When LaAg2CdIn in P4/mmm is calculated with MACE-MPA-0 (machine-learned potential) (remark: doubtful: it relaxed to a cell whose proportions differ from the given one's by over 8%), the unit cell volume (10 atoms) is 251.8 Å³ and the volume per atom is 25.18 Å³.
We ran optB88-vdW on rhombohedral C<sub>2</sub>TaV in R-3m, #166 and found that its volume of the unit cell (hexagonal axes) is 122.7 Å³ and its number of atoms in the cell is 12.
We ran PBEsol on Zn2Cd3Sn3O8 in C2 and found that its volume of the conventional unit cell (Z = 2) is 475.3 Å³.
We ran HSE06 on TlSe-type TlInS2 in I4/mcm and found that its unit cell volume (16 atoms) is 424.0 Å³.